Compound; Symmetry; Theory; Result; observed
phosphorus tribromide (PBr3); Pnma; r²SCAN+rVV10; "crystallographic density Dx 3.56 g cm⁻³; energy above the convex hull of competing phases -55 meV/atom; cohesive energy (E_coh) 2.39 eV/atom"; density = 3.47 g/cm³ (from unit cell)
CsPtGe2Sb; I4mm; r²SCAN+rVV10; "crystallographic density Dx 8.08 g cm⁻³; cohesive energy (E_coh) 3.85 eV/atom; DOS at the Fermi level 0.381 per eV per atom"; -
Cu3NbPdTe4; P-43m; DFT (r2SCAN); "crystallographic density Dx 6.72 g cm⁻³; energy above the convex hull of competing phases 125 meV/atom; cohesive energy (E_coh) 3.71 eV/atom"; -
LiPdPtZn; I4/mmm; r²SCAN+rVV10; "crystallographic density Dx 11.77 g cm⁻³; energy above the convex hull of competing phases -1 meV/atom; cohesive energy (E_coh) 4.07 eV/atom; DOS at the Fermi level 0.19 per eV per atom"; -
CsAlF4; C2/c; DFT (r2SCAN); "crystallographic density Dx 3.54 g cm⁻³; energy above the convex hull of competing phases 26 meV/atom; cohesive energy (E_coh) 4.93 eV/atom"; -
ordered MnBr0.5Cl1.5; P21; r²SCAN+U+rVV10; "crystallographic density Dx 3.55 g cm⁻³; energy above the convex hull of competing phases 23 meV/atom"; -
Nb2In7C; R-3m; DFT (r2SCAN); "crystallographic density Dx 7.57 g cm⁻³; cohesive energy (E_coh) 3.93 eV/atom; DOS at the Fermi level 0.33 per eV per atom"; -
TiNb3W2O7; Pmmm; DFT (r2SCAN); "crystallographic density Dx 8.94 g cm⁻³; energy above the convex hull of competing phases 447 meV/atom; cohesive energy (E_coh) 6.58 eV/atom; DOS at the Fermi level 0.43 per eV per atom"; -
RbReN3Cl5; I4/mmm; r²SCAN+rVV10; "crystallographic density Dx 3.33 g cm⁻³; energy above the convex hull of competing phases 34 meV/atom; cohesive energy (E_coh) 3.94 eV/atom"; -
CsLa2CuTe4; Cmcm; DFT (r2SCAN); "crystallographic density Dx 5.55 g cm⁻³; cohesive energy (E_coh) 4.18 eV/atom"; -
lead tetrafluoride (PbF4); P-1; DFT (PBE); "crystallographic density Dx 3.84 g cm⁻³; energy above the convex hull of competing phases 21 meV/atom; cohesive energy (E_coh) 3.32 eV/atom"; "PbF4 (I4/mmm): cohesive energy = 3.02 eV per atom (heats of formation); PbF4 (tetragonal, I4/mmm): density = 6.7 g/cm³ (298 K)"
K4CrAgP2; Pmma; r²SCAN+rVV10; "crystallographic density Dx 2.84 g cm⁻³; energy above the convex hull of competing phases 58 meV/atom; cohesive energy (E_coh) 2.55 eV/atom"; -
Pt2CuAl; P4/mmm; DFT (r2SCAN); "crystallographic density Dx 14.51 g cm⁻³; cohesive energy (E_coh) 5.46 eV/atom; DOS at the Fermi level 0.18 per eV per atom"; -
LiFeSnO4; Pmc21; r²SCAN+U; "crystallographic density Dx 5.29 g cm⁻³; energy above the convex hull of competing phases 35 meV/atom"; LiFeSnO4 (ramsdellite, Pnma): density = 5.32 g/cm³ (powder, high-temperature form)
Cs4BaS3; Cmcm; DFT (PBE); "crystallographic density Dx 2.91 g cm⁻³; energy above the convex hull of competing phases 113 meV/atom; cohesive energy (E_coh) 2.93 eV/atom"; -
Tl2HfF6; Fm-3m; r²SCAN+rVV10; "crystallographic density Dx 7.32 g cm⁻³; cohesive energy (E_coh) 4.98 eV/atom"; -